Simulation summary

Pd4Cu2AgH3 (I4mm) by r2SCAN+rVV10 -> unit cell volume 212.8 Å³, number of atoms in the cell 20, volume per atom 10.64 Å³
Hf4Nb6CdSn4C8 (#10) by DFT (r2SCAN) -> unit cell volume (23 atoms) 357.2 Å³
YOs3AlSi (P63/mmc) by MACE-MPA-0 (machine-learned potential) -> unit cell volume 198.8 Å³, number of atoms in the cell 12, volume per atom 16.56 Å³
Ti2VCoIr2Al2 (#115) by DFT (r2SCAN) -> unit cell volume (8 atoms) 112.2 Å³, volume per atom 14.02 Å³
Ge4Si (R-3m) by DFT-PBEsol -> unit cell volume (hexagonal axes) 665.2 Å³, number of atoms in the cell 30
Ba2SrHf3O9 (#164) by DFT-PBEsol -> unit cell volume 212.0 Å³, number of formula units Z 1, volume per atom 14.14 Å³
La3Rh4Bi2Sb2 (#164) by DFT (r2SCAN) -> unit cell volume (Z = 1) 266.2 Å³
LiMnCoSn (#216) by DFT (r2SCAN) -> unit cell volume 228.2 Å³, number of atoms in the cell 16, volume per atom 14.26 Å³